{"formula": "Y2FeS5", "sg": "P1", "xc": "r2SCAN+rVV10", "ρ [g/cm^3]": 4.21, "ΔE vs. competing phases [meV/atom]": 77, "atomization energy per atom [eV atom⁻¹]": 5.28, "Fermi-level density of states [per eV per atom]": 0.08}
{"formula": "Y2Cu5Al5", "sg": "Pmmm", "xc": "DFT (r2SCAN)", "unscreened Drude plasma energy [eV]": 4.93, "smallest principal value of unscreened ħω_p [eV]": 4.72, "energy of the lowest plasmon mode [eV]": 15.02, "solar absorptance of an opaque sample [%]": 42, "daylight transmission at 10 nm thickness [%]": 21, "width of the hyperbolic region [eV]": 0.00}
{"formula": "amorphous ZrSiO4", "case": "Y on Zr's site, mean over sites", "xc": "hybrid DFT (HSE06)", "remark": "this method failed its lab check; a learned potential made the glass", "trap level E_t − E_v (0/−) [eV]": 1.11, "trap depth E_c − E_t (0/−) [eV]": 4.46}
{"formula": "BiGaGeO5", "sg": "C2/c", "xc": "r2SCAN shifted to the HSE06 gap with spin–orbit coupling", "direct absorption onset at α = 1 μm⁻¹ [eV]": 3.81, "theoretical absorption onset relative to the band gap [eV]": 0.40, "direct absorption onset at α = 10 μm⁻¹ [eV]": 4.13, "coefficient of direct absorption for 589 nm light [per μm]": 0.00, "maximum theoretical PV efficiency for a 0.5-micrometer-thick absorber (direct absorption only) [%]": 0.5}
{"formula": "Ti4C3O", "sg": "R-3m", "xc": "DFT (r2SCAN)", "DOS within ~0.2 eV of E_F [states/eV per atom]": 0.387}
{"formula": "NdFe4Sb12 skutterudite", "xc": "DFT (r2SCAN)", "nearest-neighbour bond length d(Fe–Sb) [angstrom]": 2.56, "nearest-neighbour bond length d(Nd–Sb) [angstrom]": 3.41}
{"formula": "RbScS2", "sg": "R-3m", "case": "mobile holes (h⁺)", "xc": "r2SCAN with spin–orbit coupling", "peak thermoelectric power factor per relaxation time at 300 K [×10¹⁰ W/(m K² s)]": 11, "peak thermoelectric power factor per relaxation time at 600 K [×10¹⁰ W/(m K² s)]": 24, "peak thermoelectric power factor per relaxation time at 900 K [×10¹⁰ W/(m K² s)]": 38}
{"formula": "CaPd2F8", "sg": "C2/m", "xc": "r2SCAN shifted to the HSE06 gap", "theoretical absorption onset relative to the band gap [eV]": 0.03, "direct absorption onset at α = 10 μm⁻¹ [eV]": 3.26, "coefficient of direct absorption for 589 nm light [per μm]": 0.00, "maximum theoretical PV efficiency for a 0.5-micrometer-thick absorber (direct absorption only) [%]": 2.5}
{"formula": "ordered CuIn0.5Ga0.5Se2", "sg": "I-42m", "case": "mobile electrons", "xc": "HSE06 with spin–orbit coupling", "max. power factor/τ (Seebeck magnitude ≥ 100 μV/K, T = 300 K) [×10¹⁰ W/(m K² s)]": 1.2, "max. power factor/τ (Seebeck magnitude ≥ 100 μV/K, T = 600 K) [×10¹⁰ W/(m K² s)]": 3.3, "max. power factor/τ (Seebeck magnitude ≥ 100 μV/K, T = 900 K) [×10¹⁰ W/(m K² s)]": 9.9}
{"formula": "YInF6", "sg": "Fm-3m", "case": "interstitial F", "xc": "hybrid DFT (HSE06)", "trap level E_t − E_v (+/0) [eV]": 0.82, "trap depth E_c − E_t (+/0) [eV]": 7.47, "trap level E_t − E_v (0/−) [eV]": 2.70, "trap depth E_c − E_t (0/−) [eV]": 5.59}
{"formula": "Al2Am2SiO7", "sg": "P2_1", "xc": "DFT (r2SCAN)", "net spin magnetic moment including spin–orbit interaction [μB per formula unit]": 13.71}
{"formula": "CaLaPd5As2", "sg": "P4/mmm", "xc": "DFT (r2SCAN)", "reflectance (λ = 450 nm) [%]": 48, "reflectance (λ = 550 nm) [%]": 53, "reflectance (λ = 633 nm) [%]": 54, "reflectance (λ = 650 nm) [%]": 55}
{"formula": "orthorhombic InSbS3(001) on top of rhombohedral ZnPtF6(01-12)", "xc": "r2SCAN+rVV10 with HSE06 band edges", "valence band offset E_v(film) − E_v(substrate) [eV]": 3.21, "conduction band offset E_c(film) − E_c(substrate) [eV]": 1.09}
{"formula": "rhombohedral CsGeBr3", "sg": "R3m", "xc": "r2SCAN with spin–orbit coupling", "intrinsic Seebeck coefficient along the a axis at 600 K [uV/K]": 390, "intrinsic Seebeck coefficient along the a axis at 900 K [uV/K]": 194, "undoped c-axis Seebeck coefficient at 600 K [uV/K]": 374, "undoped c-axis Seebeck coefficient at 900 K [uV/K]": 226}
{"formula": "Mg2Cu", "sg": "Fddd", "xc": "DFT (r2SCAN)", "rigidity modulus [GPa]": 34, "E [GPa]": 85}
{"formula": "ordered Cd0.5Zn0.5Te", "sg": "Cm", "case": "calculated at 300 K", "xc": "r2SCAN+rVV10", "cubic anharmonic force as a percentage of the harmonic force at classical thermal displacements": 23, "percentage contribution of four-phonon processes to the scattering of heat-carrying phonons": 23, "off-diagonal contribution to lattice thermal conductivity in percent": 2}